DFT results

Q: What does a learned potential, harmonic, on a structure that the potential relaxed and DFT didn't give for rhombohedral ScLuSbAs [R3m, no. 160]?
A: The first phononic band gap edge ratio from a machine-learned interatomic potential (upper/lower, 1 when there is no gap) is 1.06, the vibrational zero-point energy calculated with a machine learning force field is 27.4 meV per atom and the S_vib (298 K, MLIP) is 145.2 J/(mol K).

Q: What does a learned potential, harmonic, on a structure that the potential relaxed and DFT didn't give for Co2Au2Se5 [P21/m]?
A: The first phononic band gap edge ratio from a machine-learned interatomic potential (upper/lower, 1 when there is no gap) is 1, the vibrational zero-point energy calculated with a machine learning force field is 33.0 meV per atom and the S_vib (298 K, MLIP) is 315.0 J/(mol K).

Q: What does a learned potential, harmonic, on a structure that the potential relaxed and DFT didn't give for orthorhombic Ta7B4C4 [Immm, no. 71]?
A: The first phononic band gap edge ratio from a machine-learned interatomic potential (upper/lower, 1 when there is no gap) is 1.89, the vibrational zero-point energy calculated with a machine learning force field is 74.9 meV per atom and the S_vib (298 K, MLIP) is 280 J/(mol K).

Q: What does a learned potential, harmonic, on a structure that the potential relaxed and DFT didn't give for rhombohedral Ti5Al2N3 [R-3m, no. 166]?
A: The first phononic band gap edge ratio from a machine-learned interatomic potential (upper/lower, 1 when there is no gap) is 1.38, the vibrational zero-point energy calculated with a machine learning force field is 67.3 meV per atom and the S_vib (298 K, MLIP) is 167 J/(mol K).

Q: What does a learned potential, harmonic, on a structure that the potential relaxed and DFT didn't give for rhombohedral Al3MgNOF12 [R3m, no. 160]?
A: The first phononic band gap edge ratio from a machine-learned interatomic potential (upper/lower, 1 when there is no gap) is 3.01, the vibrational zero-point energy calculated with a machine learning force field is 72.0 meV per atom and the S_vib (298 K, MLIP) is 362 J/(mol K).

Task: estimate the a learned potential, harmonic, on a structure that the potential relaxed and DFT didn't result for Pb7Sb2F20 [C2/m].
Answer: first phononic band gap edge ratio from a machine-learned interatomic potential (upper/lower, 1 when there is no gap) 1.08, vibrational zero-point energy calculated with a machine learning force field 33.8 meV per atom and S_vib (298 K, MLIP) 1030 J/(mol K)

Task: estimate the a learned potential, harmonic, on a structure that the potential relaxed and DFT didn't result for Re3NiSi4 [R3].
Answer: first phononic band gap edge ratio from a machine-learned interatomic potential (upper/lower, 1 when there is no gap) 1.21, vibrational zero-point energy calculated with a machine learning force field 45.7 meV per atom and S_vib (298 K, MLIP) 204.8 J/(mol K)

Task: estimate the a learned potential, harmonic, on a structure that the potential relaxed and DFT didn't result for RbLiHgS2 [I-4m2].
Answer: first phononic band gap edge ratio from a machine-learned interatomic potential (upper/lower, 1 when there is no gap) 1.14, vibrational zero-point energy calculated with a machine learning force field 31.7 meV per atom and S_vib (298 K, MLIP) 187.0 J/(mol K)

Task: estimate the a learned potential, harmonic, on a structure that the potential relaxed and DFT didn't result for orthorhombic caesium nitrate (CsNO3) [Pmmn, no. 59].
Answer: first phononic band gap edge ratio from a machine-learned interatomic potential (upper/lower, 1 when there is no gap) 4.08, vibrational zero-point energy calculated with a machine learning force field 87.7 meV per atom and S_vib (298 K, MLIP) 141.0 J/(mol K)
Experimentally, CsNO3 (P31) has a standard entropy of 155.2 J/(mol K) (298 K).

Q: What does PET-MAD, harmonic, on a structure that the potential relaxed and DFT didn't give for monoclinic ScCu3O3 [P2/c, no. 13]?
A: The first phononic band gap edge ratio from a machine-learned interatomic potential (upper/lower, 1 when there is no gap) is 1, the vibrational zero-point energy calculated with a machine learning force field is 54.6 meV per atom and the S_vib (298 K, MLIP) is 185.5 J/(mol K).

Task: estimate the PET-MAD, harmonic, on a structure that the potential relaxed and DFT didn't result for trigonal SnZrNiO6 [P321, no. 150].
Answer: first phononic band gap edge ratio from a machine-learned interatomic potential (upper/lower, 1 when there is no gap) 1.1, vibrational zero-point energy calculated with a machine learning force field 72.9 meV per atom and S_vib (298 K, MLIP) 149.4 J/(mol K)

Task: estimate the PET-MAD, harmonic, on a structure that the potential relaxed and DFT didn't result for monoclinic Mg3Sr2O5 [C2/m, no. 12].
Answer: first phononic band gap edge ratio from a machine-learned interatomic potential (upper/lower, 1 when there is no gap) 1, vibrational zero-point energy calculated with a machine learning force field 60.9 meV per atom and S_vib (298 K, MLIP) 195 J/(mol K)